DFT results

At the PBEsol+DMFT level, VC (space group P63/mmc, No. 194) (initialized in the wurtzite phase) shows a computed energy band gap of 0.00 eV. When VC (NaCl type, Fm-3m) is measured, the band gap is 0 eV (a metal, no gap).

At the HSE06 hybrid DFT level, C9H12BIO5 (space group P-1) shows a computed energy band gap of 4.34 eV.